First-principles data

| formula | space group | system | method | remark | result | observed |
|---|---|---|---|---|---|---|
| CoRuRh$_{6}$ | No. 123 | - | r2SCAN + spin-orbit coupling | - | orbital moments (spins along c, Co) 0.070 μB; orbital moments (spins along a, Co) 0.085 μB | - |
| WPt$_{2}$Cu | No. 47 | - | PET-MAD-S 1.6 (machine-learned potential) | - | lowest optical phonon at the zone centre (negative if imaginary) 90.93 cm⁻¹ | - |
| InO(OH) | No. 198 | - | r2SCAN shifted to the HSE06 gap | - | onset of direct absorption at 10 per μm 4.69 eV; direct absorption at 589 nm 0.00 per μm; efficiency of an ideal solar cell 0.5 μm thick by direct absorption 1.2 % | - |
| Ge$_{2}$C | No. 119 | - | HSE06 | - | volume 15.0 Å³ per atom | - |
| Cs$_{2}$Ag$_{2}$Ni(SCN)$_{6}$·2H$_{2}$O | No. 14 | - | r2SCAN+rVV10 | - | electron density of states mass 8.9 m_e; effective density of conduction states at 300 K 6.6e+20 per cm³; distance to the next conduction band of its spin 0.00 eV; distance to the conduction bottom of the other spin 1.07 eV; hole mass 2.5 m_e; hole density of states mass 2.6 m_e | - |
| tetragonal rutile SnO$_{2}$ | - | (In$_\text{Sn}$ + N$_\text{O}$) complex | HSE06 | In_Sn–N_O(+4) may not be converged; shallow levels aren't counted | highest stable charge 4 e | - |
| MoSeF$_{7}$ | No. 4 | - | r2SCAN+U+rVV10 | - | formation energy -2.22 eV per atom | - |
| FeS$_{2}$ | No. 12 | - | r2SCAN | - | calculated least direct gap 1.19 eV | - |
| Li2Ca2BiSb | P-6m2 | - | r2SCAN+rVV10 | - | mean electron effective mass 0.42 electron masses | - |
| CaCoGe | No. 129 | pressurized to 9 GPa | HSE12s | - | volume 16.9 Å³ per atom | - |
| Ca$_{3}$Al$_{2}$Si$_{3}$O$_{12}$ | No. 230 | - | PBEsol | - | formation energy -3.13 eV per atom | formation enthalpy -6624.9 kJ/mol (grossularite, 298.15 K) |
| BaSe2S | P-421m | (100) surface, 3.5 Å film | HSE06+BSE | - | binding energy of the lowest direct exciton 1.274 eV; energy of the lowest bright exciton 0.997 eV | - |
| (10-11) YFeCo$_{3}$B surface | No. 191 | Y-terminated, with Fe beneath | r2SCAN | - | work function 3.09 eV | - |
| NaMoSi2O6 | C2/c | - | r2SCAN | - | largest atomic moment 1.47 μB; magnetisation 0.00 T; lead of parallel spins over the best other order -212 meV per magnetic atom | - |
| Ba$_{4}$EuPd$_{3}$O$_{12}$ | No. 12 | - | r2SCAN | - | magnetisation 0.20 T; spin polarisation at Fermi level 95 % | - |
| chalcopyrite AgAlSe$_{2}$ | - | - | r2SCAN | - | elastic constant (C11) 78.1 GPa; elastic constant (C12) 50.6 GPa; elastic constant (C13) 51.4 GPa; elastic constant (C33) 69.1 GPa; elastic constant (C44) 21.5 GPa; elastic constant (C66) 26.4 GPa | - |
| WO(AsO$_{4}$) | No. 15 | - | r2SCAN+U | - | electrons per atom (filled shells, O 2p) 4.9; band centre from the valence band top (filled shells, O 2p) -4.43 eV | - |
| ordered Ba$_{2.5}$Sr$_{0.5}$Ti$_{2}$O$_{7}$ | No. 38 | - | HSE06 | - | calculated band gap 3.38 eV | - |
| Ag$_{2}$HgGeTe$_{3}$S | No. 8 | p-type carriers | r2SCAN + spin-orbit coupling | The undoped crystal's own electrons and holes change the coefficient by 10 μV/K or more up to 10¹⁹ per cm³ at 600 K and up to 10²⁰ at 900 K, and the second set's often at heavier doping and lower temperature too. Those values, of which some even have their sign reversed, hang on the gap, and on giving electrons and holes the same relaxation time. r2SCAN usually makes a gap too narrow. HSE06 gives these bands a gap of 0.62 eV | Seebeck coefficient at 900 K (doping 1e+18 per cm³) -123 μV/K; Seebeck coefficient at 900 K (doping 1e+19 per cm³) 36 μV/K; Seebeck coefficient at 900 K (doping 1e+20 per cm³) 255 μV/K; Seebeck coefficient at 900 K (doping 1e+21 per cm³) 124 μV/K | - |
| MoCrFe | No. 74 | - | r2SCAN | - | calculated band gap 0.00 eV | - |
| Sr2Ag4ZnAl3 | P-4m2 | - | r2SCAN | - | width of hyperbolic range 0.00 eV; mean interband ε2 from 800 to 2500 nm 36 | - |
| CsMnCl$_{4}$ | No. 12 | - | r2SCAN+U+rVV10 | - | electron density of states mass 11 m_e; effective density of conduction states at 300 K 9.3e+20 per cm³; distance to the next conduction band of its spin 0.02 eV; hole mass 8.8 m_e; hole density of states mass 8.0 m_e; effective density of valence states at 300 K 5.7e+20 per cm³ | - |
| Ca$_{4}$PdN | No. 15 | - | r2SCAN | - | elastic constant (C44) 19.7 GPa; elastic constant (C55) 31.3 GPa; elastic constant (C66) 15.4 GPa; elastic constant (C15) 2.2 GPa; elastic constant (C25) 4.8 GPa; elastic constant (C35) -7.3 GPa | - |
| I4/mmm ZrAl3(101) on P-1 Mg2V2O7(001) | - | - | r2SCAN+rVV10 | this method failed a lab check: work of separation | work of separation 1.67 J/m² | - |